DFT (r2SCAN) gives MgCd$_{2}$HgS$_{4}$ in I-42m a volume of the conventional unit cell (16 atoms) of 397.4 Å³.

MS0 gives NbMoAlC in P-3m1 a volume of the conventional unit cell of 110.4 Å³ and a number of formula units Z of 2.

DFT-PBEsol gives Sr$_{2}$ScFe$_{3}$O$_{9}$ in P-3m1 a volume of the conventional unit cell (15 atoms) of 158.0 Å³.

r2SCAN+D3(BJ) gives TiSHCl in R3m a volume of the conventional unit cell (hexagonal axes, Z = 3) of 174.5 Å³.